Computed values

r2SCAN+rVV10 run on H2 I2 Th1 (#166) finished: field gradient Vzz (Th) = 30.0 ×10²¹ V/m², field gradient's asymmetry (Th) = 0.00, quadrupole coupling size (Th) = 2258 MHz, highest NQR line (Th) = 677 MHz, field gradient Vzz (H) = -0.48 ×10²¹ V/m², field gradient's asymmetry (H) = 0.00
r2SCAN+rVV10 run on Ge1 Mn1 N1 O1 (#129) finished: field gradient Vzz (Mn) = 8.87 ×10²¹ V/m², field gradient's asymmetry (Mn) = 0.00, quadrupole coupling size (Mn) = 70.7 MHz, highest NQR line (Mn) = 21.2 MHz, field gradient Vzz (Ge) = -10.2 ×10²¹ V/m², field gradient's asymmetry (Ge) = 0.00
r2SCAN+rVV10 run on Ba1 P2 Si1 (#122) finished: field gradient Vzz (P) = 6.23 ×10²¹ V/m², field gradient's asymmetry (P) = 0.50
r²SCAN run on Bi1 F6 Li1 Mg1 (#163) finished: field gradient Vzz (Li) = -0.022 ×10²¹ V/m², field gradient's asymmetry (Li) = 0.00, quadrupole coupling size (Li) = 0.021 MHz, highest NQR line (Li) = 0.011 MHz, field gradient Vzz (Bi) = -6.47 ×10²¹ V/m², field gradient's asymmetry (Bi) = 0.00
r²SCAN run on barium magnesium tantalate (#164) finished: field gradient Vzz (Mg) = -0.138 ×10²¹ V/m², field gradient's asymmetry (Mg) = 0.00, quadrupole coupling size (Mg) = 0.666 MHz, highest NQR line (Mg) = 0.200 MHz, field gradient Vzz (Ta) = 3.17 ×10²¹ V/m², field gradient's asymmetry (Ta) = 0.00
r²SCAN run on Cu2 Ga4 Pd1 Y1 (#166) finished: field gradient Vzz (Cu) = 0.37 ×10²¹ V/m², field gradient's asymmetry (Cu) = 0.00, quadrupole coupling size (Cu) = 1.98 MHz, highest NQR line (Cu) = 0.988 MHz
r²SCAN run on Ag6InO8(NO3) (Fmm2) finished: field gradient Vzz (In) = -0.39 ×10²¹ V/m², field gradient's asymmetry (In) = 0.22, quadrupole coupling size (In) = 7.29 MHz, highest NQR line (In) = 1.21 MHz, field gradient Vzz (N) = -1.04 ×10²¹ V/m², field gradient's asymmetry (N) = 0.15
r²SCAN run on Cr1 Mn4 Nb1 (#216) finished: field gradient Vzz (Nb) = -0.90 ×10²¹ V/m², field gradient's asymmetry (Nb) = 0.00, quadrupole coupling size (Nb) = 6.94 MHz, highest NQR line (Nb) = 1.16 MHz, field gradient Vzz (Cr) = 0.17 ×10²¹ V/m², field gradient's asymmetry (Cr) = 0.00